First-principles data

* BiOSe in I4/mmm: HSE06 hybrid DFT calculated E_g 1.0 eV
* Sc3IrPd2Sn3 in P-62m: r2SCAN meta-GGA average volume per atom 19 Å3/atom
* glassy zirconium-nickel-iridium-boron (50 at.% Zr, 24 at.% Ni, 7 at.% Ir and 19 at.% B): r2SCAN meta-GGA (remark: a learned potential made the glass) mass per unit volume 7.756 g/cm3, per-atom formation energy -0.404 eV per atom
* InGaSnO5 in P2/m: r2SCAN meta-GGA b-axis hole effective mass 6.4 m_0, effective mass of holes at 12° to the bc-plane normal 14 m_0, hole band mass in a direction inclined at 12° to [001] 27 m_0